DFT results

alpha-Al₂O₃, Al vacancy defect paired with Si at the Al position by HSE06 (remark: Si_Al–v_Al(-4) may not be converged; Si_Al–v_Al can rearrange into a lower defect; shallow levels aren't counted) => lowest stable q -4 e